First-principles data

Crystal, Space group, Theory, Net magnetic moment per formula unit [μB]
BiInO2, P63/mmc, r²SCAN+rVV10, 0.00
copper indium sulfide, Pna2_1, HSE, 0.00